At the r²SCAN+SOC level, LiScS2 (#166) shows an intrinsic a-axis conductivity per unit relaxation time (σ_a/τ) at T = 900 K of 0.00017 ×10¹⁸ per Ω m s and a σ_c/τ (undoped, 900 K) of 0.00011 ×10¹⁸ per Ω m s.

At the hybrid DFT (HSE06) level, a random alloy of Cu2ZnGeS1.5Se2.5 (I-42m) shows a gap from the valence-band maximum to the conduction-band edge at zone-boundary k = (0.5, 0.5, 0) of 1.33 eV.